First-principles data

formula & symmetry & theory & result \\
\hline
Mn$_{6}$NaZnN$_{2}$ & #123 & LDA & unit cell volume (Z = 1) 105.8 Å³ \\
LaYSc2O6 & R32 & r²SCAN & unit cell volume (hexagonal axes, Z = 3) 388.5 Å³; volume per atom 12.95 Å³ \\
AuGa2 & Fm-3m & r²SCAN & unit cell volume (Z = 4) 226.9 Å³; volume per atom 18.91 Å³ \\
Sc$_{5}$PdGe$_{4}$ & #123 & r²SCAN & unit cell volume 185.7 Å³; number of atoms in the cell 10 \\
orthorhombic Bi$_{2}$SiO$_{5}$ & #36 & HSE06 & unit cell volume 451.2 Å³; number of atoms in the cell 32; volume per atom 14.10 Å³ \\
CsTcF$_{8}$ & #129 & r²SCAN & unit cell volume (20 atoms) 313.4 Å³ \\
full-Heusler Mn$_{2}$VGa & - & r²SCAN & unit cell volume (16 atoms) 221.6 Å³ \\
Pt4GaSn & P4/mmm & PBEsol & unit cell volume (Z = 1) 106.2 Å³; volume per atom 17.71 Å³ \\
Pd$_{2}$S$_{3}$ & #148 & PET-OMAD-S (machine-learned potential) & unit cell volume (hexagonal axes) 535.6 Å³; number of atoms in the cell 30 \\
NaTiHg & #2 & r²SCAN & unit cell volume 1633 Å³; number of formula units Z 24 \\
HfTiSe$_{4}$ & #10 & HSE06+D3 & unit cell volume 132.2 Å³; number of formula units Z 1 \\
Ir2NiCu2Al5 & Amm2 & MACE-MPA-0 (machine-learned potential) & unit cell volume (Z = 2) 263.1 Å³ \\